Q: What does r2SCAN give for Al4PAs2Sb [R3m] (P = 3 GPa)?
A: The frequency of the lowest Γ-point optical mode (negative values denote imaginary frequencies) is 50.44 cm^-1, the directionally averaged lattice thermal conductivity κ_L at 300 K is 36.26 W/mK, the in-plane (⊥ c) lattice thermal conductivity at 300 K is 43.82 W/mK and the orientation-averaged phonon thermal conductivity at 300 K for isotopically pure material is 36.63 W/mK.

Task: estimate the LDA result for 3R graphite (carbon) (P = 4.5 GPa).
Answer: frequency of the lowest Γ-point optical mode (negative values denote imaginary frequencies) 815.1 cm^-1

Q: What does GFN1-xTB (tight binding) give for white tin (elemental tin)?
A: The frequency of the lowest Γ-point optical mode (negative values denote imaginary frequencies) is -56.26 cm^-1.

Q: What does r2SCAN give for Lu3RhNi2 [P4/mmm] (constrained to the Sc3RhNi2 lattice)?
A: The frequency of the lowest Γ-point optical mode (negative values denote imaginary frequencies) is 69.18 cm^-1.

Task: estimate the PBEsol result for Hf3NbAl2 [P-3m1].
Answer: frequency of the lowest Γ-point optical mode (negative values denote imaginary frequencies) 58.38 cm^-1, ρ_ab (phonon-limited, 300 K) 105.5 μΩ cm, c-axis electron-phonon resistivity at 300 K 75.13 μΩ cm, λ 0.913 and electron mean free path at 300 K 2.191 nm

Q: What does HSE06 give for Ca2MnTeO6 [Fm-3m] (remark: not the ground state)?
A: The frequency of the lowest Γ-point optical mode (negative values denote imaginary frequencies) is -227.3 cm^-1.

Task: estimate the PBEsol result for Ga3AlPSb3 [Amm2] (constrained to the Ga3AlPAs3 lattice).
Answer: frequency of the lowest Γ-point optical mode (negative values denote imaginary frequencies) -48.79 cm^-1

Q: What does PET-OMAD-S (machine-learned potential) give for PtAg3 [Pm-3m] (+2% isotropic strain within the (111) plane)?
A: The frequency of the lowest Γ-point optical mode (negative values denote imaginary frequencies) is 107.3 cm^-1.

Task: estimate the PBEsol result for CaF2 [Fm-3m] (+2% biaxial strain in the (110) plane).
Answer: frequency of the lowest Γ-point optical mode (negative values denote imaginary frequencies) 214.5 cm^-1, directionally averaged lattice thermal conductivity κ_L at 300 K 6.292 W/mK and orientation-averaged phonon thermal conductivity at 300 K for isotopically pure material 6.312 W/mK
Experiment gives unstrained CaF2 (fluorite, Fm-3m) a thermal conductivity of 10 W/(m K) (273 K).

Task: estimate the LDA result for zirconium trisulphide [P21/m] (-1% [100] uniaxial strain).
Answer: frequency of the lowest Γ-point optical mode (negative values denote imaginary frequencies) 72.34 cm^-1

Task: estimate the MACE-MPA-0 (machine-learned potential) result for Zr2CoRh [P4/mmm].
Answer: frequency of the lowest Γ-point optical mode (negative values denote imaginary frequencies) 86.36 cm^-1

Q: What does r2SCAN give for As3BN4 [P-43m]?
A: The frequency of the lowest Γ-point optical mode (negative values denote imaginary frequencies) is -262.2 cm^-1.